Calculated properties

* Ti4Ni2O (space group Fd-3m), O 1s core level, reference: IrO2, in space group 136: r²SCAN binding energy EB (EF = 0) 531.99 eV, core-level binding energy shift 1.99 eV, ΔBE (initial-state contribution) 1.39 eV, screening contribution to ΔEB 0.60 eV
* Ni4 P4 Y3 (space group Immm): r²SCAN unscreened plasma energy of the conduction electrons 2.93 eV, smallest principal value of unscreened ħω_p 1.52 eV, energy of the lowest-lying plasmon 18.55 eV, solar absorptance αs (opaque) 52 %, fraction of daylight transmitted by a 10-nm-thick film 35 %, energy width ΔE of the hyperbolic window 0.00 eV
* Ba3 N4 Sn3 (space group P1): r²SCAN net spin moment 0.00 μ_B/atom
* Ag3 Br8 Pu1 (space group R-3m): HSE06 calculated single-spin-channel band gap 3.12 eV
* Bi1 Ga1 O3 (space group Pnma): r²SCAN formation energy from the elements -1.63 eV per atom
* hexagonal K₂MnF₆ (11-20) surface, outermost layer 2 F, subsurface K₂MnF₂: r2SCAN+U energy of filled surface states above the top of the valence band 0.48 eV, mean in-plane tensile surface stress 0.0 N/m
* Ir3 Nb1 O12 Rb2 (space group C2): r²SCAN n(O 2p) per atom summed over filled states 4.8, occupied O 2p band centre relative to EF -3.79 eV
* O7 Tc1 Y3 (space group C222₁): HSE06 calculated minimum direct band gap 1.99 eV
* Ba1 In2 Mg2 Sr1 (space group P-3m1): r²SCAN n(Ba 5p) per atom summed over filled states 6.0, occupied Ba 5p band centre relative to EF -14.14 eV, n(In 5s) per atom summed over filled states 1.6, occupied In 5s band centre relative to EF -5.25 eV, n(In 5p) per atom summed over filled states 3.5, occupied In 5p band centre relative to EF -1.20 eV
* Co1 F5 Sb1 (space group C2/c): r2SCAN+U shifted to the HSE06 gap nb(589 nm) 1.65, refractive index along the a axis at 589 nm 1.72, refractive index at 589 nm normal to the ab plane 1.75
* Pt₂B(0001) on TaRuSb(110): r2SCAN+rVV10 (remark: this method failed a lab check: work of separation) ideal work of separation 3.73 J/m²
* F1 O1 Y1 (space group Pnma), missing O atom: HSE06 (+/2+) charge transition level above the VBM 3.63 eV, (+/2+) charge transition level below the CBM 3.03 eV, (0/+) charge transition level above the VBM 4.40 eV, (0/+) charge transition level below the CBM 2.26 eV, (-/0) charge transition level above the VBM 6.10 eV, (-/0) charge transition level below the CBM 0.55 eV